crystal; symmetry; functional; result
LaPdCuSn2; P4/nmm; r²SCAN; "energy above the convex hull 19 meV per atom; E_coh 4.36 eV atom⁻¹; electronic density of states at the Fermi level N(E_F) 0.41 per eV per atom; Sommerfeld constant without mass enhancement 4.85 mJ/(mol K²); crystal density 8.22 g/cc; formation energy with SOC -0.668 eV atom⁻¹"
Sc4Ru2CuIn; R-3m; r²SCAN; "energy above the convex hull 85 meV per atom; E_coh 4.86 eV atom⁻¹; electronic density of states at the Fermi level N(E_F) 0.53 per eV per atom; Sommerfeld constant without mass enhancement 9.92 mJ/(mol K²); crystal density 6.54 g/cc"